AM05 run on L21 AlCo2Ta, substitutional As impurity at the Co site, 1-in-16 replacement finished: electronic DOS in a window of about ±0.4 eV centered on the Fermi energy = 0.711 states/eV per atom, spin polarisation in the vicinity of the Fermi level = -17.87 %, total spin magnetic moment of the cell = 12.43 μ_B, largest single-site spin moment (m_max) = 0.918 μ_B
r²SCAN+rVV10 run on Ga2Se4Te (I4/m) finished: average Bader charge of Ga = 1.06 e, average Bader charge of Te = 0.46 e, average Bader charge of Se = -0.65 e
DFT-r2SCAN run on titanium ditelluride (Fd-3m) finished: theoretical density = 5.888 g cm⁻³, mean nearest-neighbour (NN) spacing = 2.782 Å, lattice constant a = 11.10 Å, ⟨d⟩ from the Te site to its 3 NNs = 2.782 Å [measured: TiTe2 (CdI2 type, P-3m1): density = 6.26 g/cm³ (X-ray diffraction)]
r²SCAN+SOC run on GaAl2As3 (P63mc), (10-10) surface, 10.4 Å film finished: calculated bandgap = 1.55 eV
DFT-r2SCAN run on OS2Sm2 (P21/c) finished: valence-band hole effective mass at an angle of 11° to c = 0.50 m₀, hole effective mass along b = 2.8 m₀, m* of holes at 11° from the normal to (100) = 3.3 m₀
DFT-r2SCAN run on huntite-type dysprosium aluminum borate, calculated at 300 K finished: third-order force as a percentage of the second-order force for classical thermal displacements = 11, Γ_4ph as a percentage of Γ_total for heat-carrying phonons = 6, percentage of lattice thermal conductivity from wave-like tunnelling = 6
DFT-r2SCAN run on Hf2Ag2N (R-3m) finished: shear modulus of elasticity = 58 GPa, Young's modulus E = 153 GPa
DFT-r2SCAN run on CoCuGe2Hf2 (Pmc21) finished: theoretical density = 11.20 g cm⁻³, energy relative to competing phases = 15 meV/atom, atomisation energy per atom = 5.43 eV atom⁻¹, electronic DOS g(EF) = 0.23 per eV per atom
DFT-r2SCAN run on Au2Ca6S (P21/c) finished: number of 5d electrons per gold atom in filled states = 9.9, gold 5d band centre (filled states only, Fermi level at zero) = -4.77 eV, number of 3p electrons per sulfur atom in filled states = 5.5, sulfur 3p band centre (filled states only, Fermi level at zero) = -4.44 eV
DFT-r2SCAN run on BCuSe2 (C2/m), calculated at 600 K finished: third-order force as a percentage of the second-order force for classical thermal displacements = 27, percentage of lattice thermal conductivity from wave-like tunnelling = 20
DFT-r2SCAN run on ordered AgGa0.25Al0.75 (C2/m) finished: C_abs/V of a small sphere in water (400–700 nm) = 10 μm²/μm³, C_abs/V of a small sphere in water (700–1350 nm) = 2.8 μm²/μm³
DFT-r2SCAN run on RbBi2(SeO3)F5 (P21/c) finished: average Bader volume per Rb atom = 24.1 Å³, average Bader volume per Bi atom = 17.0 Å³, average Bader volume per Se atom = 15.2 Å³, average Bader volume per O atom = 13.9 Å³, average Bader volume per F atom = 14.6 Å³
r²SCAN+rVV10 run on InPS4 (P-1) finished: B0 = 20 GPa
MACE-MPA-0+D3(BJ) (machine-learned potential) run on ordered BaIn1.5Ga0.5O4 (P3) (remark: without LO-TO splitting) finished: ω_max(Γ) = 808 cm-1
r²SCAN+rVV10 run on BaRhSb2 (Cmcm) finished: number of 5p electrons per barium atom in filled states = 6.0, barium 5p band centre (filled states only, Fermi level at zero) = -13.57 eV, number of 4d electrons per rhodium atom in filled states = 8.5, rhodium 4d band centre (filled states only, Fermi level at zero) = -2.54 eV, number of 5s electrons per antimony atom in filled states = 1.7, antimony 5s band centre (filled states only, Fermi level at zero) = -9.58 eV
SOGGA run on MoCo5 (Cmmm) (remark: doubtful: it includes the strain energy of another functional's geometry) finished: heat of formation = 0.03 eV atom⁻¹